First-principles data

## yttrium metaborate in R3, temperature: 300
r2SCAN results
lattice thermal conductivity in its best direction at 300 K by the Boltzmann equation in r2SCAN: 8.68 W/(m K)
mean lattice thermal conductivity with one isotope of each element at 300 K by the Boltzmann equation in r2SCAN: 8.42 W/(m K)
share of the heat-carrying phonons' scattering that is by four-phonon collisions at 300 K by the Boltzmann equation in r2SCAN: 6.0 %
free path beyond which half of the heat is carried at 300 K by the Boltzmann equation in r2SCAN: 19.9 nm
lattice thermal conductivity along a at 300 K by the Boltzmann equation in r2SCAN: 8.12 W/(m K)
lattice thermal conductivity along b at 300 K by the Boltzmann equation in r2SCAN: 8.12 W/(m K)

## Zr6Zn23As in Fm-3m
r2SCAN results
volume: 15.4 Å³ per atom

## As2SSe2 in R-3m
HSE06+D3(BJ) results
theoretical band gap: 0.74 eV
experimental value: As2SSe2 (amorphous): optical gap 1.94 eV

## Cs2Mg(SeO4)2·6H2O in P2_1/c
r2SCAN results
elastic constant (C11): 36.2 GPa
elastic constant (C12): 16.6 GPa
elastic constant (C13): 21.5 GPa
elastic constant (C22): 40.5 GPa
elastic constant (C23): 14.4 GPa
elastic constant (C33): 40.0 GPa